{"compound": "InGa2N3", "space_group": "P3m1", "method": "PET-OMat-S+D3(BJ) (machine-learned potential)", "unit-cell volume (Z = 1) [Å³]": 77.34}
{"compound": "ZrTa3Ga2", "space_group": "Fmm2", "method": "PET-OMAD-S (machine-learned potential)", "unit cell volume (Z = 4) [Å³]": 413.7}
{"compound": "BaSc35As25S10", "space_group": "Pmm2", "method": "DFT-r2SCAN", "unit cell volume (Z = 1) [Å³]": 1435}
{"compound": "Sr2HfTiO6", "space_group": "P4/mcc", "method": "SevenNet-0 (machine-learned potential)", "unit cell volume [Å³]": 262.2, "number of atoms in the cell": 20}
{"compound": "Hf4In2CN", "space_group": "P-3m1", "method": "DFT-PBEsol", "unit cell volume (Z = 1) [Å³]": 134.2}
{"compound": "Ga5Al3Sb7As", "space_group": "Pm", "method": "DFT-HSE06", "cell volume [Å³]": 452.9, "number of formula units Z": 1, "volume per atom [Å³]": 28.31}
{"compound": "LiAlTiSe4", "space_group": "I-4", "method": "SevenNet-l3i5+D3(BJ) (machine-learned potential)", "cell volume [Å³]": 343.4, "number of formula units Z": 2, "volume per atom [Å³]": 24.53}
{"compound": "Zr3S2", "space_group": "P63/mmc", "method": "DFT-r2SCAN", "cell volume (Z = 2) [Å³]": 194.1, "volume per atom [Å³]": 19.41}
{"compound": "Mg6ZnS2Se5", "space_group": "R3m", "method": "DFT-HSE06", "unit-cell volume (hexagonal axes) [Å³]": 1043, "number of formula units Z": 3, "volume per atom [Å³]": 24.82}
{"compound": "Hf2ZrTi3NiAl2", "space_group": "Pm", "method": "DFT-PBEsol", "unit cell volume (9 atoms) [Å³]": 158.2, "volume per atom [Å³]": 17.58}
{"compound": "Ti2RhCu", "space_group": "P4mm", "method": "PET-OMat-S (machine-learned potential)", "cell volume V [Å³]": 58.83, "number of atoms in the cell": 4, "volume per atom [Å³]": 14.71}
{"compound": "Ba2Pt3O8", "space_group": "R-3m", "method": "DFT (LDA)", "unit-cell volume (hexagonal axes) [Å³]": 592.3, "number of formula units Z": 3}
{"compound": "BaSnS2", "space_group": "P21/c", "method": "r²SCAN+rVV10", "unit cell volume (16 atoms) [Å³]": 460.8}
{"compound": "Cd3S2Se", "space_group": "C2", "method": "rVV10", "volume of the conventional unit cell [Å³]": 284.6, "number of formula units Z": 2}
{"compound": "Li2MgSiSe4", "space_group": "Pc", "method": "r²SCAN+rVV10", "unit cell volume (Z = 2) [Å³]": 375.5}
{"compound": "mercury sulfide (HgS)", "space_group": "Cmc21", "method": "DFT-PBEsol", "unit cell volume (Z = 4) [Å³]": 202.9}
{"compound": "Ni2CuPb", "space_group": "Pmmn", "method": "MACE-MPA-0 (machine-learned potential)", "volume of the unit cell (Z = 2) [Å³]": 113.9}
{"compound": "B2NP", "space_group": "P-4m2", "method": "DFT (LDA)", "unit cell volume (Z = 1) [Å³]": 33.72}
{"compound": "CoSnWO6", "space_group": "Pbcn", "method": "r²SCAN+U+rVV10", "conventional cell volume [Å³]": 402.8, "number of atoms in the cell": 36}
{"compound": "Sr4P2ClI", "space_group": "R-3m", "method": "PET-MAD-S 1.6 (machine-learned potential)", "cell volume V (hexagonal axes) [Å³]": 776.8, "number of formula units Z": 3}
{"compound": "SnTaO3", "space_group": "C2", "method": "DFT-PBEsol", "unit cell volume (20 atoms) [Å³]": 334.2}
{"compound": "BaCu2Al", "space_group": "R-3m", "method": "DFT-r2SCAN", "volume of the unit cell (hexagonal axes) [Å³]": 275.5, "number of formula units Z": 3}
{"compound": "Cd3BeSe3Te", "space_group": "P3m1", "method": "DFT-r2SCAN", "unit-cell volume [Å³]": 218.7, "number of formula units Z": 1, "volume per atom [Å³]": 27.34}
{"compound": "SrHg2InBi", "space_group": "C2/m", "method": "vdW-DF", "cell volume V (20 atoms) [Å³]": 636.9}
{"compound": "La2GeAt2", "space_group": "R-3m", "method": "r²SCAN+rVV10", "volume of the unit cell (hexagonal axes, 15 atoms) [Å³]": 582.3, "volume per atom [Å³]": 38.82}
{"compound": "K2TaNbO6", "space_group": "P4/mmm", "method": "DFT-PBEsol", "unit cell volume [Å³]": 126.9, "number of atoms in the cell": 10}
{"compound": "PbGe2Br6", "space_group": "C2/m", "method": "r²SCAN+rVV10", "cell volume (Z = 2) [Å³]": 564.9, "volume per atom [Å³]": 31.38}
{"compound": "cubic Ba2BiTaO6", "space_group": "Fm-3m", "method": "DFT-PBEsol", "unit cell volume [Å³]": 629.5, "number of atoms in the cell": 40}
{"compound": "Ti2SnN", "space_group": "R-3m", "method": "DFT-HSE06", "conventional cell volume (hexagonal axes) [Å³]": 174.2, "number of formula units Z": 3}
{"compound": "Hg2STe", "space_group": "I-42d", "method": "DFT-r2SCAN", "cell volume [Å³]": 487.0, "number of formula units Z": 4, "volume per atom [Å³]": 30.44}
{"compound": "TaCu2Co3Al3", "space_group": "Amm2", "method": "MACE-MPA-0 (machine-learned potential)", "volume of the unit cell [Å³]": 233.8, "number of formula units Z": 2}
{"compound": "InGa4AlN6", "space_group": "Pmm2", "method": "PET-MAD-S 1.6 (machine-learned potential)", "cell volume (Z = 1) [Å³]": 142.0}